DFT results

crystal, symmetry, system, method, phonon frequency below which 50% of the heat is carried [1/cm], phonon frequency below which 90% of the heat is carried [1/cm]
Y₃O₃Se, "R-3, No. 148", for T = 600 K, DFT-r2SCAN, 70, 136
K2Zn3(SeO3)4, C2/c, at 300 K, DFT-r2SCAN, 32, 96
Rb₂CoF₄, "I4/mmm, No. 139", for T = 300 K, r²SCAN+U, 44, 230
RbSc₅Te₈, "C2/m, No. 12", for T = 600 K, r²SCAN+rVV10, 39, 174
Zn₃BeTe₄, "P-43m, No. 215", for T = 300 K, r²SCAN+rVV10, 36, 79
Lu3AlO6, Cmc21, at 300 K, DFT-r2SCAN, 56, 180
Zn₂Cr₃O₈, "P6₃mc, No. 186", for T = 300 K, r²SCAN+U, 75, 203
KHo₂CuSe₄, "Cmcm, No. 63", for T = 600 K, r²SCAN+rVV10, 36, 85
SrTa₂O₆, "P4/mmm, No. 123", for T = 600 K, DFT-r2SCAN, 110, 336
Rh₂Al₅, "P6₃/mmc, No. 194", for T = 300 K, DFT-r2SCAN, 67, 149
BaTiTeO6, P312, at 600 K, DFT-r2SCAN, 60, 205
rhombohedral EuOF, -, for T = 600 K, DFT-r2SCAN, 65, 181
YTiSbO₆, "P312, No. 149", for T = 600 K, DFT-r2SCAN, 74, 203
NaTbP₂S₆, "P-1, No. 2", for T = 300 K, DFT-r2SCAN, 33, 129
Mn₂HfSe₆, "C2/m, No. 12", for T = 300 K, r²SCAN+rVV10, 41, 98
GaAlSe₃, "Cc, No. 9", for T = 300 K, r²SCAN+rVV10, 39, 83